formula	space group	theory	energy above the ground-state hull [meV atom⁻¹]	crystal binding energy relative to isolated atoms [eV atom⁻¹]	density of states at the Fermi energy [per eV per atom]	Sommerfeld constant without mass enhancement [mJ/(mol K²)]	density [g/cm³]
Ca2FeNi3P4	P-4m2	DFT (r2SCAN)	39	4.48	0.43	10.1	4.97